Simulation summary

Q: What does r2SCAN+U+rVV10 give for SrPbMnCl6 (P-31c)?
A: The mean Sr Bader volume is 18.9 Å^3, the mean Pb Bader volume is 24.6 Å^3, the mean Mn Bader volume is 11.3 Å^3 and the mean Cl Bader volume is 32.9 Å^3.

Q: What does r²SCAN give for Zn3Cu2O4 (#1)?
A: The calculated smallest valence-to-conduction band separation at the same k-point is 0.68 eV.

Q: What does r²SCAN give for NpCu2Na2Se4 (#12)?
A: The principal component of the electric field gradient at the sodium site is 0.40 ×10²¹ V/m², the η of the EFG at Na is 0.47, the magnitude of CQ(Na) is 1.01 MHz, the highest-frequency Na NQR line is 0.525 MHz, the principal component of the electric field gradient at the copper site is 1.40 ×10²¹ V/m² and the η of the EFG at Cu is 0.90.

Q: What does r²SCAN give for K3BiZn2O6 (C2/m)?
A: The density-of-states mass of conduction electrons is 0.46 m0, the effective conduction band density of states (300 K) is 7.8e+18 per cm³, the CB1–CB2 separation is 3.45 eV, the hole effective mass is 2.8 m0, the DOS effective mass m*_DOS (holes) is 5.2 m0 and the effective density of states at the valence band edge at 300 K is 3e+20 per cm³.

Task: estimate the a thermal average over PBEsol's bands (fitted to HSE06's, with spin-orbit coupling) result for zinc-blende AgI (carriers: holes).
Answer: conductivity effective mass of holes from the HSE06 band structure 0.742 m0

Task: estimate the r²SCAN result for PdNiLaGe2 (#119).
Answer: worst-axis resistivity scaling figure of merit ρ0 × λ 13.9 ×10⁻¹⁶ Ω m²

Q: What does r²SCAN give for AuCu7Pd4 (#164)?
A: The DOS at the Fermi level is 0.31 per eV per atom.

Q: What does HSE06 give for the (V_S–V_S) defect complex in zinc-blende ZnS?
A: The pairing energy (p-type limit, EF = Ev, energy cost of separating the pair) is -1.68 eV, the pairing energy (EF = Ev + Eg/2, energy cost of separating the pair) is 0.35 eV, the pairing energy (n-type limit, EF = Ec, energy cost of separating the pair) is 0.33 eV and the pairing energy (neutral pair from neutral constituents, energy cost of separating the pair) is 0.35 eV.

Task: estimate the r²SCAN result for Pd8NbTa2 (#12).
Answer: unscreened plasma energy of the conduction electrons 2.65 eV, minimum Drude plasma frequency over polarization directions 2.06 eV, lowest-energy plasmon 10.13 eV, percentage of solar radiation absorbed by an opaque slab 43 %, VLT (10 nm film) 16 % and spectral width of the indefinite-permittivity range 0.00 eV

Q: What does r2SCAN+rVV10 give for Fm-3m ThSe(100) on F-43m AlSb(110) (remark: this method failed a lab check: work of separation)?
A: The work of separation is 1.02 J/m².

Task: estimate the r²SCAN result for CoTmSi (#62) (remark: The state that began with all its spins parallel has moments of quite other sizes, and lies 23 meV per spin above this order in r2SCAN, which is far less than in the model. So its spins don't follow the model, and none of these values can be relied on).
Answer: Neel point ignoring 4f magnetism 183 K, TMF (4f moments excluded) 256 K, Curie–Weiss temperature excluding 4f moments -176 K, magnon bandwidth 362 meV and spin-wave velocity along the fastest direction 79 km s⁻¹

Task: estimate the r2SCAN+rVV10 result for TbPo (#225).
Answer: number of electrons in occupied 5d states per Tb atom 2.3, occupied Tb 5d band centre relative to EF -3.17 eV, number of electrons in occupied 6p states per Po atom 4.4 and occupied Po 6p band centre relative to EF -4.51 eV

Q: What does PBE0 give for Y_Hf in ordered Hf0.5Zr0.5O2 (#7) (ordered alloy structure)?
A: The ε(0/−1) − Ev is 0.98 eV.

Task: estimate the r²SCAN result for GaZnPdCa (#160).
Answer: magnitude of CQ(Pd) 168 MHz, highest-frequency Pd NQR line 50.3 MHz, principal component of the electric field gradient at the zinc site 6.83 ×10²¹ V/m², η of the EFG at Zn 0.00, magnitude of CQ(Zn) 20.1 MHz and highest-frequency Zn NQR line 6.04 MHz

Q: What does HSE06 give for a (100) film of ZrS (about 9 Å thick, with Te for the outermost S)?
A: The density of states N(E) averaged over approximately EF ± 0.2 eV is 0.620 states/eV per atom.

Task: estimate the r²SCAN result for CdNaAsO4 (#62).
Answer: principal component of the electric field gradient at the arsenic site -3.01 ×10²¹ V/m², η of the EFG at As 0.60, magnitude of CQ(As) 22.6 MHz and highest-frequency As NQR line 12.0 MHz

Task: estimate the r2SCAN+rVV10 result for GaPSe2S2 (#16).
Answer: volumetric mass density 3.34 g/cc

Q: What does r2SCAN+rVV10 give for Tl4ErY3S8 (R-3m)?
A: The me* (∥ ab) is 1.1 m0 and the electron effective mass me* along the c direction is 0.67 m0.

Task: estimate the r2SCAN+U result for MnErO3 (#62).
Answer: fully spin-polarised energy range at the top of the valence band 1.73 eV and opposite-spin conduction band edge above the CBM 1.90 eV

Task: estimate the r²SCAN result for Al4Y5 (#12).
Answer: incompressibility 60 GPa

Q: What does HSE06 give for Sn4Co2BaO11 (#15)?
A: The calculated smallest valence-to-conduction band separation at the same k-point is 2.54 eV and the calculated fundamental gap including spin–orbit effects is 2.46 eV.

Q: What does r²SCAN give for IrNi5Ti6 (#12)?
A: The worst-axis resistivity scaling figure of merit ρ0 × λ is 35.5 ×10⁻¹⁶ Ω m².

Task: estimate the r²SCAN result for HfBaN2 (#129) (temperature: 300 K).
Answer: cubic anharmonic force as a percentage of the harmonic force at classical thermal displacements 14, four-phonon percentage of the total scattering rate of heat-carrying phonons 11 and Wigner coherence term as a percentage of total κL 3

Task: estimate the r2SCAN+rVV10 result for Sr2Cu3O5 (Cmmm).
Answer: volume per atom 13 Å³ per atom